First-principles data

- NbSbTe (space group P4/nmm): PET-OMat-S (machine-learned potential) (remark: doubtful: the cell is unstable against strain in DFT) elastic constant C11 67.41 GPa, elastic constant C12 116.5 GPa, elastic constant C13 55.53 GPa, elastic constant C33 185.1 GPa, elastic constant C44 2.35 GPa
- BaAu4Sb2 (space group R-3m): PET-MAD-S 1.6 (machine-learned potential) elastic constant C11 88.14 GPa, elastic constant C12 79.29 GPa, elastic constant C13 41.70 GPa, elastic constant C33 75.33 GPa, elastic constant C44 -5.90 GPa
- Na2Se (disodium selenide) (space group Pn-3m), at the lattice parameters of Ag2Se: PET-OMAD-S (machine-learned potential) elastic constant C11 14.79 GPa, elastic constant C12 69.70 GPa, elastic constant C44 -73.76 GPa
- HfScIr2 (space group Fm-3m): r²SCAN (remark: doubtful: the cell is unstable against strain in DFT) elastic constant C11 134.0 GPa, elastic constant C12 228.4 GPa, elastic constant C44 82.27 GPa